| crystal | symmetry | theory | cell volume V [Å³] | number of formula units Z | volume per atom [Å³] |
|---|---|---|---|---|---|
| B3N4Ti | #6 | GGA-PBEsol | 61.37 | 1 | 7.671 |
| Ag16Be7CdSi8Te32 | #82 | HSEsol | 3520 | 2 | 27.50 |